BaSn2O3 in C2/c, +2.25% shear strain between [001] and [010] by HSE → calculated smallest direct gap 2.223 eV
Al2SSe2 in C2/m by HSE06+D3(BJ) → calculated smallest direct gap 2.926 eV
Al3 O10 Si2 Y1 in Pnn2 by r2SCAN+rVV10 → calculated smallest direct gap 5.245 eV
GaCl3 in P-1 by evGW@r2SCAN → calculated smallest direct gap 8.309 eV
Br2 Ga1 I1 in P-1, external pressure of 2 GPa by HSE06+D3 → calculated smallest direct gap 3.784 eV
O6 Pb1 Sc2 Ti1 in R3, biaxial ε_∥ = +2.4%, (0001) plane by SOGGA → calculated smallest direct gap 2.609 eV
Ga1 K3 O8 P2 in C2/m by r2SCANh → calculated smallest direct gap 6.406 eV
Al2 Ge2 O7 in C2/m by HSE → calculated smallest direct gap 5.833 eV
KFeSe2 in C2/c by LDA → calculated smallest direct gap 0.490 eV
As2 Se3 in P-3m1 by HSE12s → calculated smallest direct gap 1.025 eV [experimental value: As2 Se3 (phase not stated): smallest direct gap 2.0 eV (single crystal, 300 K, optical absorption)]
Bi2STeBr2 in P3m1 by LDA → calculated smallest direct gap 1.030 eV
Cl1 F4 Ge2 I1 K2 in Pm by r²SCAN → calculated smallest direct gap 3.715 eV
ordered AlP0.25As0.5Sb0.25 in R3m by HSE → calculated smallest direct gap 1.418 eV
ordered InP0.875As0.125 in R3m by rVV10 (remark: doubtful: the gap is so narrow that the bands may be crossed or inverted) → calculated smallest direct gap 0.135 eV
C1 S14 in R-3m, external pressure of 1 GPa by SCAN → calculated smallest direct gap 2.860 eV
Ba1 Br2 H4 O2 in C2/m by HSE → calculated smallest direct gap 6.091 eV